r2SCAN meta-GGA gives Ta4Nb (I4/m) an elastic tensor component C<sub>11</sub> of 276 GPa, an elastic tensor component C<sub>12</sub> of 157 GPa, an elastic tensor component C<sub>13</sub> of 160 GPa, an elastic tensor component C<sub>33</sub> of 270 GPa, an elastic tensor component C<sub>44</sub> of 62.3 GPa and an elastic tensor component C<sub>66</sub> of 55.7 GPa.

r2SCAN meta-GGA gives CaFe<sub>2</sub>Si<sub>2</sub> (I4/mmm) an elastic tensor component C<sub>11</sub> of 158 GPa, an elastic tensor component C<sub>12</sub> of 63.8 GPa, an elastic tensor component C<sub>13</sub> of 56.2 GPa, an elastic tensor component C<sub>33</sub> of 173 GPa, an elastic tensor component C<sub>44</sub> of 80.0 GPa and an elastic tensor component C<sub>66</sub> of 79.2 GPa.

r²SCAN+U gives CaNiH<sub>3</sub>BP<sub>2</sub>O<sub>10</sub> (C2/c) an elastic tensor component C<sub>46</sub> of -7.6 GPa.

r2SCAN meta-GGA gives Ca4Ni2CuC5 (C2/m) an elastic tensor component C<sub>11</sub> of 141 GPa, an elastic tensor component C<sub>12</sub> of 32.2 GPa, an elastic tensor component C<sub>13</sub> of 91.4 GPa, an elastic tensor component C<sub>22</sub> of 168 GPa, an elastic tensor component C<sub>23</sub> of 40.1 GPa and an elastic tensor component C<sub>33</sub> of 115 GPa.

r2SCAN meta-GGA gives Sr2Ru2Ga2C (C2/m) an elastic tensor component C<sub>46</sub> of 3.8 GPa.

r2SCAN meta-GGA predicts that Y<sub>6</sub>AgZn<sub>5</sub> (Cmmm) has an elastic tensor component C<sub>11</sub> of 120 GPa, an elastic tensor component C<sub>12</sub> of 29.3 GPa, an elastic tensor component C<sub>13</sub> of 50.7 GPa, an elastic tensor component C<sub>22</sub> of 121 GPa, an elastic tensor component C<sub>23</sub> of 49.4 GPa and an elastic tensor component C<sub>33</sub> of 98.5 GPa.

r2SCAN meta-GGA predicts that BaMg<sub>8</sub>Zn<sub>4</sub> (I4/mmm) has an elastic tensor component C<sub>11</sub> of 98.4 GPa, an elastic tensor component C<sub>12</sub> of 14.1 GPa, an elastic tensor component C<sub>13</sub> of 20.1 GPa, an elastic tensor component C<sub>33</sub> of 89.1 GPa, an elastic tensor component C<sub>44</sub> of 22.5 GPa and an elastic tensor component C<sub>66</sub> of 33.1 GPa.

r2SCAN meta-GGA predicts that ScV4Si3 (Amm2) has an elastic tensor component C<sub>11</sub> of 309 GPa, an elastic tensor component C<sub>12</sub> of 25.9 GPa, an elastic tensor component C<sub>13</sub> of 28.5 GPa, an elastic tensor component C<sub>22</sub> of 311 GPa, an elastic tensor component C<sub>23</sub> of 81.2 GPa and an elastic tensor component C<sub>33</sub> of 314 GPa.

r²SCAN+U predicts that CuMnTe4O10 (P42/nbc) has an elastic tensor component C<sub>11</sub> of 63.7 GPa, an elastic tensor component C<sub>12</sub> of 37.8 GPa, an elastic tensor component C<sub>13</sub> of 34.1 GPa, an elastic tensor component C<sub>33</sub> of 198 GPa, an elastic tensor component C<sub>44</sub> of 33.7 GPa and an elastic tensor component C<sub>66</sub> of 26.1 GPa.

r2SCAN meta-GGA gives Ti<sub>3</sub>Bi (Pm-3n) an elastic tensor component C<sub>11</sub> of 222 GPa, an elastic tensor component C<sub>12</sub> of 52.7 GPa and an elastic tensor component C<sub>44</sub> of 40.7 GPa.

r²SCAN+U gives double perovskite Nd<sub>2</sub>CoMnO<sub>6</sub> an elastic tensor component C<sub>44</sub> of 100 GPa, an elastic tensor component C<sub>55</sub> of 85.3 GPa, an elastic tensor component C<sub>66</sub> of 80.7 GPa, an elastic tensor component C<sub>15</sub> of -2.0 GPa, an elastic tensor component C<sub>25</sub> of 7.4 GPa and an elastic tensor component C<sub>35</sub> of -7.2 GPa.

r2SCAN meta-GGA predicts that Ta<sub>2</sub>NbRh (P4<sub>2</sub>/mmc) has an elastic tensor component C<sub>11</sub> of 455 GPa, an elastic tensor component C<sub>12</sub> of 112 GPa, an elastic tensor component C<sub>13</sub> of 122 GPa, an elastic tensor component C<sub>33</sub> of 448 GPa, an elastic tensor component C<sub>44</sub> of 83.7 GPa and an elastic tensor component C<sub>66</sub> of 80.5 GPa.

r2SCAN meta-GGA gives Ba2Ni2As2N (C2/m) an elastic tensor component C<sub>11</sub> of 128 GPa, an elastic tensor component C<sub>12</sub> of 38.5 GPa, an elastic tensor component C<sub>13</sub> of 36.3 GPa, an elastic tensor component C<sub>22</sub> of 125 GPa, an elastic tensor component C<sub>23</sub> of 41.0 GPa and an elastic tensor component C<sub>33</sub> of 82.3 GPa.

r2SCAN meta-GGA gives LaMg<sub>9</sub>Ga<sub>3</sub> (C2/m) an elastic tensor component C<sub>44</sub> of 41.8 GPa, an elastic tensor component C<sub>55</sub> of 26.3 GPa, an elastic tensor component C<sub>66</sub> of 28.1 GPa, an elastic tensor component C<sub>15</sub> of 0.3 GPa, an elastic tensor component C<sub>25</sub> of -4.8 GPa and an elastic tensor component C<sub>35</sub> of 2.0 GPa.

r2SCAN meta-GGA gives Y<sub>3</sub>Os (Pnma) an elastic tensor component C<sub>44</sub> of 25.9 GPa, an elastic tensor component C<sub>55</sub> of 41.6 GPa and an elastic tensor component C<sub>66</sub> of 36.7 GPa.

r2SCAN meta-GGA gives Ca<sub>3</sub>Ir(CN)<sub>3</sub> (P6<sub>3</sub>/m) an elastic tensor component C<sub>11</sub> of 112 GPa, an elastic tensor component C<sub>12</sub> of 77.1 GPa, an elastic tensor component C<sub>13</sub> of 34.7 GPa, an elastic tensor component C<sub>33</sub> of 140 GPa and an elastic tensor component C<sub>44</sub> of 21.7 GPa.

r2SCAN meta-GGA gives BaAgInF<sub>6</sub> (P312) an elastic tensor component C<sub>11</sub> of 70.3 GPa, an elastic tensor component C<sub>12</sub> of 56.1 GPa, an elastic tensor component C<sub>13</sub> of 42.8 GPa, an elastic tensor component C<sub>33</sub> of 48.8 GPa, an elastic tensor component C<sub>44</sub> of 22.7 GPa and an elastic tensor component C<sub>15</sub> of 4.5 GPa.

r2SCAN meta-GGA predicts that ScOF (scandium oxyfluoride) (P2<sub>1</sub>/c) has an elastic tensor component C<sub>44</sub> of 73.7 GPa, an elastic tensor component C<sub>55</sub> of 39.5 GPa, an elastic tensor component C<sub>66</sub> of 59.2 GPa, an elastic tensor component C<sub>15</sub> of -11.9 GPa, an elastic tensor component C<sub>25</sub> of -4.8 GPa and an elastic tensor component C<sub>35</sub> of -41.7 GPa.

r2SCAN meta-GGA predicts that Sc<sub>2</sub>Fe<sub>2</sub>Al (Immm) has an elastic tensor component C<sub>44</sub> of 17.9 GPa, an elastic tensor component C<sub>55</sub> of 32.9 GPa and an elastic tensor component C<sub>66</sub> of 72.0 GPa.

r²SCAN+U gives NiSn<sub>2</sub>F<sub>6</sub> (C2/c) (remark: elastically unstable) an elastic tensor component C<sub>11</sub> of 63.8 GPa, an elastic tensor component C<sub>12</sub> of 27.2 GPa, an elastic tensor component C<sub>13</sub> of 16.8 GPa, an elastic tensor component C<sub>22</sub> of 75.5 GPa, an elastic tensor component C<sub>23</sub> of 24.7 GPa and an elastic tensor component C<sub>33</sub> of 41.6 GPa.

r²SCAN+rVV10 gives La5BiTe4 (I4/mmm) an elastic tensor component C<sub>11</sub> of 96.2 GPa, an elastic tensor component C<sub>12</sub> of 68.7 GPa, an elastic tensor component C<sub>13</sub> of 13.3 GPa, an elastic tensor component C<sub>33</sub> of 149 GPa, an elastic tensor component C<sub>44</sub> of 12.5 GPa and an elastic tensor component C<sub>66</sub> of 69.1 GPa.

r2SCAN meta-GGA predicts that BaAg<sub>8</sub>S<sub>5</sub> (P2<sub>1</sub>/m) has an elastic tensor component C<sub>11</sub> of 67.0 GPa, an elastic tensor component C<sub>12</sub> of 47.1 GPa, an elastic tensor component C<sub>13</sub> of 40.2 GPa, an elastic tensor component C<sub>22</sub> of 74.6 GPa, an elastic tensor component C<sub>23</sub> of 43.2 GPa and an elastic tensor component C<sub>33</sub> of 70.4 GPa.

r2SCAN meta-GGA gives Co<sub>7</sub>Al<sub>12</sub> (P-1) an elastic tensor component C<sub>45</sub> of 7.8 GPa, an elastic tensor component C<sub>46</sub> of 8.3 GPa and an elastic tensor component C<sub>56</sub> of 6.4 GPa.

r2SCAN meta-GGA predicts that Mg<sub>8</sub>Ni<sub>2</sub>Pd (C2/m) has an elastic tensor component C<sub>44</sub> of 35.5 GPa, an elastic tensor component C<sub>55</sub> of 5.4 GPa, an elastic tensor component C<sub>66</sub> of 45.7 GPa, an elastic tensor component C<sub>15</sub> of -15.6 GPa, an elastic tensor component C<sub>25</sub> of 5.2 GPa and an elastic tensor component C<sub>35</sub> of 4.8 GPa.

r2SCAN meta-GGA predicts that Y2ZrZn6 (P6/mmm) has an elastic tensor component C<sub>11</sub> of 181 GPa, an elastic tensor component C<sub>12</sub> of 43.6 GPa, an elastic tensor component C<sub>13</sub> of 55.4 GPa, an elastic tensor component C<sub>33</sub> of 112 GPa and an elastic tensor component C<sub>44</sub> of 55.6 GPa.

r²SCAN+U predicts that Sr<sub>2</sub>HfMoO<sub>6</sub> (P2<sub>1</sub>/c) has an elastic tensor component C<sub>46</sub> of 1.5 GPa.

r2SCAN meta-GGA predicts that Zn2(SeO4)(TeO3) (P21) has an elastic tensor component C<sub>44</sub> of 18.5 GPa, an elastic tensor component C<sub>55</sub> of 28.7 GPa, an elastic tensor component C<sub>66</sub> of 24.4 GPa, an elastic tensor component C<sub>15</sub> of 17.6 GPa, an elastic tensor component C<sub>25</sub> of 7.2 GPa and an elastic tensor component C<sub>35</sub> of 19.7 GPa.

r2SCAN meta-GGA predicts that VMoSi<sub>4</sub> (C2/m) has an elastic tensor component C<sub>46</sub> of 6.0 GPa.

r2SCAN meta-GGA predicts that MgAg<sub>3</sub>Au<sub>2</sub> (Cmmm) has an elastic tensor component C<sub>11</sub> of 130 GPa, an elastic tensor component C<sub>12</sub> of 101 GPa, an elastic tensor component C<sub>13</sub> of 92.9 GPa, an elastic tensor component C<sub>22</sub> of 133 GPa, an elastic tensor component C<sub>23</sub> of 94.4 GPa and an elastic tensor component C<sub>33</sub> of 135 GPa.

r2SCAN meta-GGA predicts that Ba<sub>6</sub>IrPtAu<sub>2</sub> (R3) has an elastic tensor component C<sub>15</sub> of -0.6 GPa.

r²SCAN+rVV10 gives YSc3Sb4 (Cmmm) an elastic tensor component C<sub>11</sub> of 122 GPa, an elastic tensor component C<sub>12</sub> of 23.4 GPa, an elastic tensor component C<sub>13</sub> of 65.5 GPa, an elastic tensor component C<sub>22</sub> of 164 GPa, an elastic tensor component C<sub>23</sub> of 23.0 GPa and an elastic tensor component C<sub>33</sub> of 122 GPa.

r²SCAN+rVV10 predicts that Sr2Bi2S5 (P-3m1) has an elastic tensor component C<sub>11</sub> of 93.9 GPa, an elastic tensor component C<sub>12</sub> of 26.7 GPa, an elastic tensor component C<sub>13</sub> of 23.9 GPa, an elastic tensor component C<sub>33</sub> of 46.9 GPa, an elastic tensor component C<sub>44</sub> of 23.8 GPa and an elastic tensor component C<sub>14</sub> of -11.0 GPa.